Simulation summary

1. half-Heusler PdMnTe: r²SCAN mean Bader basin volume V_Bader of Mn 13.9 Å³, mean Bader basin volume V_Bader of Pd 20.0 Å³, mean Bader basin volume V_Bader of Te 29.1 Å³
2. Ni2NbMg (P4/mmm): r²SCAN mean Bader basin volume V_Bader of Mg 5.4 Å³, mean Bader basin volume V_Bader of Nb 14.1 Å³, mean Bader basin volume V_Bader of Ni 18.0 Å³
3. Zn3Pt2Zr2 (C2/m): r²SCAN mean Bader basin volume V_Bader of Zr 14.2 Å³, mean Bader basin volume V_Bader of Pt 23.6 Å³, mean Bader basin volume V_Bader of Zn 14.2 Å³
4. Cu7Co (Fm-3m): r²SCAN mean Bader basin volume V_Bader of Co 11.5 Å³, mean Bader basin volume V_Bader of Cu 11.5 Å³
5. C13H13N3O2S (P-1): r²SCAN+rVV10 mean Bader basin volume V_Bader of C 9.1 Å³, mean Bader basin volume V_Bader of H 6.2 Å³, mean Bader basin volume V_Bader of O 14.9 Å³, mean Bader basin volume V_Bader of N 16.1 Å³, mean Bader basin volume V_Bader of S 25.7 Å³
6. AlMn4Zr (F-43m): r²SCAN mean Bader basin volume V_Bader of Zr 14.8 Å³, mean Bader basin volume V_Bader of Mn 14.9 Å³, mean Bader basin volume V_Bader of Al 14.7 Å³
7. Y2LaCa (P4mm): r²SCAN mean Bader basin volume V_Bader of Ca 22.8 Å³, mean Bader basin volume V_Bader of La 46.9 Å³, mean Bader basin volume V_Bader of Y 38.0 Å³
8. KMg4(PO4)3 (Pnnm): r²SCAN mean Bader basin volume V_Bader of K 19.9 Å³, mean Bader basin volume V_Bader of Mg 4.9 Å³, mean Bader basin volume V_Bader of P 2.7 Å³, mean Bader basin volume V_Bader of O 15.8 Å³
9. C8H10K2N2Zn (C2/c): r²SCAN+rVV10 mean Bader basin volume V_Bader of K 20.6 Å³, mean Bader basin volume V_Bader of Zn 12.3 Å³, mean Bader basin volume V_Bader of C 18.3 Å³, mean Bader basin volume V_Bader of N 20.6 Å³, mean Bader basin volume V_Bader of H 5.4 Å³
10. InCo4CuSe8 (F-43m): r²SCAN mean Bader basin volume V_Bader of Cu 16.2 Å³, mean Bader basin volume V_Bader of Co 10.5 Å³, mean Bader basin volume V_Bader of In 20.2 Å³, mean Bader basin volume V_Bader of Se 23.5 Å³
11. Zn4PbSiTeO10 (Pnma): r²SCAN mean Bader basin volume V_Bader of Pb 21.0 Å³, mean Bader basin volume V_Bader of Zn 10.3 Å³, mean Bader basin volume V_Bader of Si 2.8 Å³, mean Bader basin volume V_Bader of Te 8.5 Å³, mean Bader basin volume V_Bader of O 13.7 Å³
12. Ga8PtO8 (Fm-3m): r²SCAN mean Bader basin volume V_Bader of Pt 25.1 Å³, mean Bader basin volume V_Bader of Ga 10.5 Å³, mean Bader basin volume V_Bader of O 12.3 Å³